Computed values

- SnPd (space group Cmcm): BEEF-vdW conventional cell volume (Z = 4) 160.5 Å³